When Bi4Au3La3 [#220] (temperature: 900, bands: hse06, doping: 20) is calculated with Boltzmann transport at a constant relaxation time (r2SCAN's bands fitted to HSE06's, without spin-orbit coupling), the constant-relaxation-time thermoelectric power for 10²⁰ electrons/cm³ at 900 K is -238 μV K⁻¹, the n-type conductivity mass at 900 K and a doping level of 10²⁰ cm⁻³ is 0.33 mₑ, the n-type N_v*K* at 900 K and a carrier density of 10²⁰ cm⁻³ is 4.9, the power factor S²σ at optimal electron doping at 900 K for a relaxation time of 10 fs is 59.7 μW/(cm K²), the n-type PF_max (best axis, 900 K, τ = 10 fs) is 59.7 μW/(cm K²) and the n-type PF_best/PF_worst at 900 K and the optimal doping for the best axis is 1.0.